DFT results

CaIr4Zn2As2 (I4/mmm); DFT (r2SCAN); cell volume 289.4 Å³; number of formula units Z 2; volume per atom 16.08 Å³
orthorhombic sodium tin antimonide Na4SnSb3 (Amm2, #38); r2SCAN+rVV10; cell volume 413.0 Å³; number of atoms in the cell 16
hexagonal Ta-Os compound TaOs3 (P6_3/mmc, #194); DFT (r2SCAN); cell volume 119.2 Å³; number of atoms in the cell 8; volume per atom 14.90 Å³
trigonal Co-Al compound CoAl5 (P-3m1, #164); DFT (PBEsol); cell volume 88.39 Å³; number of formula units Z 1; volume per atom 14.73 Å³
Mg2ZnCdHf2O8 (Imm2); PBE0; cell volume 343.8 Å³; number of formula units Z 2
Y2CSe (R-3m); DFT (PBEsol); cell volume (hexagonal axes, Z = 3) 234.0 Å³; volume per atom 19.50 Å³
cubic LaSrAlTiO6 (F-43m, #216); SevenNet-0 (machine-learned potential); cell volume 465.7 Å³; number of formula units Z 4
chromium germanium carbide MAX phase; DFT (PBE); cell volume 90.24 Å³; number of atoms in the cell 8
monoclinic BiSb3Se4Te2 (Pm, #6); SevenNet-l3i5+D3(BJ) (machine-learned potential); cell volume (Z = 1) 282.4 Å³
Ca5Al2Bi6 (Pbam); DFT (r2SCAN); cell volume 807.8 Å³; number of formula units Z 2
rhombohedral Ga-Al-Bi compound GaAlBi2 (R3m, #160); vdW-DF3-opt1; cell volume (hexagonal axes) 384.9 Å³; number of atoms in the cell 12
V6Te3Se (Amm2); rev-vdW-DF2 (remark: doubtful: it relaxed to a cell whose proportions differ from the given one's by over 8%); cell volume 372.7 Å³; number of formula units Z 2